DFT results

rhombohedral SrNi$_2$V$_2$O$_8$ in R-3, at T = 300 K by r²SCAN+U → median v$_g$ of heat-carrying phonons 2.2 km/s
tetragonal CaZn$_2$MnF$_8$ in I-4 by r²SCAN+U (remark: elastically unstable) → ρ$_{calc}$ 4.34 g cm⁻³
orthorhombic Rh$_5$Pb$_3$ in Cmmm by DFT-r2SCAN → lowest optical phonon frequency at Γ (imaginary shown as negative) 66.98 cm^-1
orthorhombic Mg$_2$ZnIn in Cmmm by WC → average v$_F$ 10.84 10⁵ m/s
cubic Rb$_2$NaCrCl$_6$ in Fm-3m by DFT-HSE06 → computed minimum direct band gap 3.91 eV, ρ$_{calc}$ 2.85 g cm⁻³, signed distance to the hull of all other phases (positive above) 3 meV/atom
monoclinic Zr$_3$W$_3$N$_4$ in C2, neutral point defect $\mathrm{v_{W}}$ (site 1 of 2), 30-atom simulation cell by DFT-HSE06 → density of states N(E) averaged over approximately E$_F$ ± 0.4 eV 0.267 states/eV per atom
BaNb$_4$O$_6$(001) [P4/mmm] on PZT 50/50 (110) [I4mm] [perovskite (100)] by r²SCAN+rVV10 → minimum interfacial distance 1.95 Å, interface dipole potential step ΔV -2.24 eV
orthorhombic Ba$_2$OI$_2$ in Ibam by r²SCAN+rVV10 → magnitude of C$_Q$(O) 0.343 MHz, highest O NQR frequency 0.102 MHz, electric field gradient V$_{zz}$ at I 6.24 ×10²¹ V/m², asymmetry parameter of the electric field gradient at I 0.54, magnitude of C$_Q$(I) 104 MHz, highest I NQR frequency 29.6 MHz